Crystal; Symmetry; Theory; Result
ZnGaSnBi₃; Imm2; HSE06; unit cell volume (Z = 2) 407.9 Å³
Sr₂Cr₃As₂O₂; I4/mmm; r²SCAN; "unit cell volume 306.2 Å³; number of atoms in the cell 18; volume per atom 17.01 Å³"
HfGa2-type TiAl₂; -; r²SCAN; "unit cell volume 376.8 Å³; number of formula units Z 8; volume per atom 15.70 Å³"
Mg₂AgInS₄; Cm; PBEsol; "unit cell volume 369.8 Å³; number of formula units Z 2"
SiC; P3m1; r²SCAN; unit cell volume (Z = 5) 104.0 Å³
chalcopyrite cadmium germanium phosphide; -; r2SCAN+D4; unit cell volume (16 atoms) 355.4 Å³
Zr₆PdSe₂; P6̄2m; PET-MAD-S 1.6 (machine-learned potential); "unit cell volume 180.8 Å³; number of atoms in the cell 9"
Sc₄AlCu₃; Im3̄m; MACE-MPA-0 (machine-learned potential); "unit cell volume 282.7 Å³; number of formula units Z 2; volume per atom 17.67 Å³"
baghdadite (Ca₃ZrSi₂O₉); -; r²SCAN; "unit cell volume 782.4 Å³; number of formula units Z 4"
NbRh₂Co; Ama2; PBEsol; "unit cell volume 214.8 Å³; number of formula units Z 4; volume per atom 13.42 Å³"
ordered Sr₂Si₀.₅Ge₀.₅O₄; Pc; HSE06; unit cell volume (28 atoms) 407.9 Å³
TaNb₅As₂P₄; Imm2; PBEsol; unit cell volume (Z = 2) 385.4 Å³
AcS2; P4/mbm; r²SCAN; "unit cell volume (Z = 16) 1229 Å³; volume per atom 25.61 Å³"
MnPd₂Ga; Fm3̄m; PBEsol; "unit cell volume 226.8 Å³; number of formula units Z 4"
nickel(II) orthosilicate; Fd3̄m; MACE-MPA-0 (machine-learned potential); "unit cell volume 539.4 Å³; number of atoms in the cell 56; volume per atom 9.632 Å³"
PtAuGa; Imm2; r²SCAN; unit cell volume (Z = 6) 310.7 Å³
ZrTiNi2Si2; P-4m2; HSE06; "unit cell volume 90.28 Å³; number of formula units Z 1"
CaZn2GaSi; I4mm; PBEsol; unit cell volume (Z = 2) 178.0 Å³
Hf₃NbCo₈; R3m; r²SCAN; unit cell volume (hexagonal axes, 36 atoms) 484.6 Å³
AgInGa4Se8; P1; r2SCAN+rVV10; "unit cell volume 354.8 Å³; number of formula units Z 1"
Cs₃H₂F; Fmmm; SOGGA11; unit cell volume (Z = 4) 1055 Å³
CsAc2CuSe4; Cmcm; r2SCAN+rVV10; "unit cell volume 1028 Å³; number of formula units Z 4"
CsKPH; P3m1; HSE06; unit cell volume (Z = 1) 132.3 Å³
SrCaNCl; P6̄m2; r²SCAN; "unit cell volume 167.7 Å³; number of formula units Z 2"